compound & space group & functional & result \\
\hline
Mg6FeS6O2 & I4/mmm & PET-OMat-S (machine-learned potential) & volume of the unit cell (Z = 2) 505.6 Å³; volume per atom 16.85 Å³ \\
monoclinic AlIn$_3$P$_2$Sb$_2$ & Pm & SevenNet-l3i5 (machine-learned potential) & unit cell volume 236.5 Å³; number of formula units Z 1 \\
tetragonal ZnCu$_2$I$_4$ & I$\bar{4}$ & r2SCAN+rVV10 & cell volume 422.7 Å³; number of formula units Z 2 \\
orthorhombic NaCN & Imm2 & r²SCAN & volume of the unit cell (6 atoms) 95.22 Å³ \\
alpha-quartz SiO2 & P3121 & non-SCC DFTB (tight binding) & cell volume 110.7 Å³; number of atoms in the cell 9 \\
trigonal SnSiC$_2$ & P3m1 & PET-MAD-S 1.6 (machine-learned potential) & volume of the unit cell 52.63 Å³; number of formula units Z 1 \\
orthorhombic I & Cmce & r2SCAN+rVV10 & unit cell volume 325.4 Å³; number of atoms in the cell 8 \\
tetragonal Ga$_2$Zr$_3$ & P4/mbm & GGA-PBEsol & cell volume (10 atoms) 193.6 Å³; volume per atom 19.36 Å³ \\
tetragonal TaGeSi & I4mm & MACE-MPA-0 (machine-learned potential) & unit cell volume (Z = 2) 92.90 Å³; volume per atom 15.48 Å³ \\
orthorhombic PtPd$_{14}$Rh & Amm2 & r²SCAN & unit-cell volume 479.0 Å³; number of formula units Z 2 \\
triclinic CdPbBr$_2$I$_2$ & P$\bar{1}$ & r2SCAN+rVV10 & unit cell volume (6 atoms) 214.2 Å³ \\
orthorhombic Hf$_2$MnCaSe$_6$ & P2$_1$2$_1$2$_1$ & r²SCAN & volume of the unit cell (80 atoms) 1965 Å³ \\
trigonal Te & P3$_1$21 & r²SCAN & volume of the unit cell (3 atoms) 109.3 Å³; volume per atom 36.42 Å³ \\
cubic RhNaCs$_2$Cl$_6$ & Fm$\bar{3}$m & r²SCAN & cell volume (Z = 4) 1088 Å³ \\
monoclinic Ga$_2$PAs & Cm & GGA-PBEsol & unit cell volume (24 atoms) 511.5 Å³; volume per atom 21.31 Å³ \\
trigonal ZnCd$_2$Se$_3$ & P3m1 & GGA-PBEsol & volume of the conventional unit cell (Z = 1) 157.4 Å³ \\
monoclinic Sn$_2$Si$_3$ & Cm & HSE12s & unit-cell volume 503.4 Å³; number of formula units Z 4 \\
rhombohedral NbLi$_2$AsO$_6$ & R3 & GGA-PBEsol & volume of the conventional unit cell (hexagonal axes, Z = 3) 308.6 Å³; volume per atom 10.29 Å³ \\
hexagonal-diamond Ge & - & LDA & volume of the unit cell 87.25 Å³; number of atoms in the cell 4; volume per atom 21.81 Å³ \\
Bi3GaTe6 & Cm & r2SCAN+rVV10 & unit-cell volume (Z = 16) 5493 Å³; volume per atom 34.33 Å³ \\
trigonal Ge$_2$VSbTe$_5$ & P3m1 & rev-vdW-DF2 & unit cell volume 249.8 Å³; number of formula units Z 1 \\
MgNb2O6 & C2/m & r²SCAN & volume of the conventional unit cell (Z = 2) 223.0 Å³ \\
cubic V & Pm$\bar{3}$n & r²SCAN & unit-cell volume (8 atoms) 108.1 Å³ \\
skippenite (Bi$_2$Se$_2$Te) & - & PET-OMat-S+D3(BJ) (machine-learned potential) & unit cell volume (hexagonal axes) 452.2 Å³; number of formula units Z 3 \\